First-principles data

According to r2SCAN meta-GGA, rhombohedral Al4ZnAs4Se (R3m) has a mean on site force constant (Zn) of 94 N/m, a mean on site force constant (Al) of 162 N/m, a mean on site force constant (As) of 178 N/m and a mean on site force constant (Se) of 135 N/m.